Calculated properties

[r2SCAN] InAu3Zr4 (P4/mmm): energy above hull = 59 meV/atom, cohesive energy = 4.93 eV/atom, states at Fermi level = 0.74 per eV per atom, unenhanced Sommerfeld coefficient = 13.84 mJ/(mol K²), density = 10.99 g/cm³, formation energy with spin-orbit coupling = -0.529 eV/atom
[r2SCAN] IrFe4Nb (F-43m): energy above hull = 67 meV/atom, cohesive energy = 5.50 eV/atom, states at Fermi level = 0.98 per eV per atom, unenhanced Sommerfeld coefficient = 13.92 mJ/(mol K²), density = 10.82 g/cm³, formation energy with spin-orbit coupling = -0.134 eV/atom
[r2SCAN] AlCu6Hf (Pmm2): energy above hull = 84 meV/atom, cohesive energy = 4.28 eV/atom, states at Fermi level = 0.37 per eV per atom, unenhanced Sommerfeld coefficient = 7.04 mJ/(mol K²), density = 9.37 g/cm³, formation energy with spin-orbit coupling = -0.120 eV/atom
[r²SCAN+rVV10] Bi2InCdRb (I-4m2): energy above hull = 0.0 meV/atom, cohesive energy = 2.27 eV/atom, states at Fermi level = 0.21 per eV per atom, unenhanced Sommerfeld coefficient = 2.50 mJ/(mol K²), density = 7.08 g/cm³, formation energy with spin-orbit coupling = -0.291 eV/atom
[r2SCAN] Ba2Pd4GaSn (P-3m1): energy above hull = 51 meV/atom, cohesive energy = 4.03 eV/atom, states at Fermi level = 0.52 per eV per atom, unenhanced Sommerfeld coefficient = 9.84 mJ/(mol K²), density = 7.39 g/cm³, formation energy with spin-orbit coupling = -0.703 eV/atom
[r²SCAN+rVV10] Pd3Ta4S16 (C2/m): energy above hull = 60 meV/atom, cohesive energy = 4.92 eV/atom, states at Fermi level = 0.11 per eV per atom, unenhanced Sommerfeld coefficient = 6.2 mJ/(mol K²), density = 5.77 g/cm³, formation energy with spin-orbit coupling = -0.751 eV/atom
[r2SCAN] MgMnCo2C (P4/mmm): energy above hull = 115 meV/atom, cohesive energy = 4.38 eV/atom, states at Fermi level = 0.40 per eV per atom, unenhanced Sommerfeld coefficient = 4.75 mJ/(mol K²), density = 5.95 g/cm³
[r2SCAN] ReNbSi (Ima2): energy above hull = 0.0 meV/atom, cohesive energy = 6.79 eV/atom, states at Fermi level = 0.43 per eV per atom, unenhanced Sommerfeld coefficient = 3.03 mJ/(mol K²), density = 11.36 g/cm³, formation energy with spin-orbit coupling = -0.553 eV/atom